First-principles data

According to r²SCAN, ScNb3Fe8 in P-3m1, No. 164 has a bulk modulus B_0 of 155 GPa.

According to r2SCAN+rVV10, LaYAs2 in R-3m has a V_zz(As) of -0.01 ×10²¹ V/m².

At the r²SCAN level, ZrNb2O7 in C2/c shows an E_form of -3.13 eV atom⁻¹.

At the r²SCAN level, Zn2NCl in Pna2_1, No. 33 shows a mean Bader basin volume V_Bader of Zn of 13.0 Å³, a mean Bader basin volume V_Bader of N of 14.3 Å³ and a mean Bader basin volume V_Bader of Cl of 27.0 Å³.

According to r2SCAN+rVV10, YAsTe in Pnma, No. 62 has a d_NN(As–As) of 2.60 angstrom, a distance between the nearest yttrium and arsenic atoms of 3.01 angstrom and a distance between the nearest yttrium and tellurium atoms of 3.07 angstrom.

According to r²SCAN, TiMnRhSn in F-43m, No. 216 has a distance between the nearest manganese and tin atoms of 2.74 angstrom, a distance between the nearest titanium and manganese atoms of 2.74 angstrom and a distance between the nearest titanium and rhodium atoms of 2.74 angstrom.

At the r²SCAN level, NdTl3 in Pm-3m, No. 221 (remark: metallic, and in good metals electrons carry most of the heat) shows an electron thermal conductivity k_e at 300 K (WF law) of 39 W m⁻¹ K⁻¹, a B/G ratio of 2.59, a longitudinal speed of sound of 2.66 km s⁻¹, a speed of sound (transverse waves) of 1.34 km s⁻¹, a v_m of 1.51 km s⁻¹, a Debye temperature T_D of 148 K and a lower limit of lattice thermal conductivity of 0.33 W m⁻¹ K⁻¹.

According to r2SCAN+rVV10, amorphous 44.6SiO2–41.1HfO2–14.3Al2O3 (mol%) (remark: a learned potential made the glass; this method failed its lab check; its conductivities tend to be low) has an Allen-Feldman thermal conductivity at 300 K of 0.680 W m⁻¹ K⁻¹ and a 300 K thermal diffusivity of 0.321 mm²/s.

At the r2SCAN with HSE06 band edges level, substitutional nitrogen on the oxygen site in Ca4Ta2O9 in P2_1/c, No. 14 (Wyck. 4e, frac. coords [0.48, 0.21, 0.22]) (remark: further charges may be stable) shows a transition level ε(3+/2+) measured from the VBM of 1.21 eV, a transition level ε(3+/2+) measured down from the CBM of 4.37 eV, a transition level ε(2+/+) measured from the VBM of 2.04 eV, a transition level ε(2+/+) measured down from the CBM of 3.54 eV, a transition level ε(+/0) measured from the VBM of 2.13 eV and a transition level ε(+/0) measured down from the CBM of 3.45 eV.

At the r²SCAN level, CaZnGe2 in P2_1/m, No. 11 shows an E_form of -0.40 eV atom⁻¹.

According to r²SCAN, Pd5InBi2 in I4/mmm, No. 139 has a distance between the nearest palladium and indium atoms of 2.79 angstrom, a d_NN(Pd–Pd) of 2.79 angstrom and a distance between the nearest palladium and bismuth atoms of 2.85 angstrom.

At the r2SCAN+rVV10 level, Ta3Al3Bi4 in Cm, No. 8 shows a formation energy with respect to competing phases of 93 meV per atom, a cohesive energy per atom of 4.74 eV atom⁻¹ and a D(E_F) of 0.51 per eV per atom.

According to r2SCAN-L, SrMgCu2Cd2 in P-3m1 has a volume per atom of 22.3 A^3/atom.

According to r²SCAN, KTlTeF6 in P-31c, No. 163 has an E above hull of 113 meV per atom, a cohesive energy per atom of 3.47 eV atom⁻¹, a calculated density of 4.35 g cm⁻³ and an energy of formation including the spin-orbit interaction of -2.277 eV atom⁻¹.

According to LDA, HgZn4S4Te in Imm2, No. 44 (remark: doubtful: the gap is so narrow that the bands may be crossed or inverted) has a theoretical lowest direct bandgap of 0.357 eV.

At the r²SCAN level, ZrMn2BC in Cmcm shows a mean atomic spin moment of manganese including its induced spin density of 1.84 μB.

At the r2SCAN+SOC level, a (11-20)-oriented Ta2NbWC2 surface in P3m1, No. 156 (film thickness 9.3 Å) shows an average DOS within approximately ±0.2 eV of the Fermi level of 0.589 states/eV per atom.

According to r²SCAN, Ca3Mg2Fe(CO3)6 in P-1 has a highest magnetic moment on any atom of 3.43 μB, a J_s of 0.00 T and a magnetic energy difference ΔE = E_other − E_FM (lowest-energy other order) of -3 meV per magnetic atom.

According to HSE06, the nitrogen–yttrium complex (N_O–Y_Ti) in anatase (titania) (remark: N_O–Y_Ti(+4) has rearranged away from the named sites; N_O–Y_Ti(+4) may not be converged; the host may rearrange around N_O–Y_Ti(+4)) has a complex binding energy for (N_O-Y_Ti)⁴⁺ from N_O⁵⁺ + Y_Ti⁻ (energy cost of separating the pair) of 0.36 eV.

According to r²SCAN, U3Pt4Ga2 in C2/m, No. 12 has a DOS at the Fermi level of 0.67 per eV per atom.

According to HSE06, C13H18Cl2FeN4O in P1, No. 1 has a theoretical E_gap of 3.07 eV.

According to SevenNet-l3i5 (machine-learned potential), ScCuIn in F-43m has an arithmetic mean of the Voigt and Reuss shear moduli of 15.92 GPa, a Young's modulus (Voigt–Reuss–Hill average) of 44.07 GPa, a C11 of 102.8 GPa, a C12 of 44.15 GPa, a C44 of 10.31 GPa and a Poisson's ratio (Hill) of 0.385.

At the r²SCAN level, Rb3SmP2S8 in P21 shows a Kurtz–Perry effective second-harmonic generation coefficient d_KP of 0.67 pm/V, a largest second-harmonic generation d coefficient for all-parallel polarisations of 0.94 pm/V and a nonlinear optical Miller delta δ_M of 0.025 pm/V.

At the MS1 level, Ga3Al2AsSb4 in R3m, No. 160 (uniaxial strain ε = -1.6% along [0001]) (remark: doubtful: the gap is so narrow that the bands may be crossed or inverted) shows a theoretical E_gap of 0.02 eV.